Computed values

MgInCrO4 (space group P4122, no. 91) was studied in DFT-HSE06, where its largest sphere-integrated Cr moment magnitude equals 2.47 Bohr magnetons.
RbSnMoF6 (space group Imma, no. 74) was studied in DFT-HSE06, where its largest sphere-integrated Mo moment magnitude equals 1.72 Bohr magnetons.
Within DFT-HSE06, KLiRhF6 (space group P312, no. 149) is found to have a largest sphere-integrated Rh moment magnitude of 0.63 Bohr magnetons.
LiLuMnO3 (space group Cmcm, no. 63) was studied in DFT-HSE06, where its largest sphere-integrated Mn moment magnitude equals 3.76 Bohr magnetons.
K2BaOsO5 (space group Immm) was studied in DFT-HSE06, where its largest sphere-integrated Os moment magnitude equals 0.84 Bohr magnetons.
Within DFT-HSE06, KRhHF6 (space group P1) is found to have a largest sphere-integrated Rh moment magnitude of 0.58 Bohr magnetons.
Within DFT-HSE06, In2GaVO6 (space group R3, no. 146) is found to have a largest sphere-integrated V moment magnitude of 1.54 Bohr magnetons.
Co3MnO8 (space group R-3m, no. 166) was studied in DFT-HSE06, where its largest sphere-integrated Mn moment magnitude equals 2.66 Bohr magnetons and its largest sphere-integrated Co moment magnitude equals 1.07 Bohr magnetons.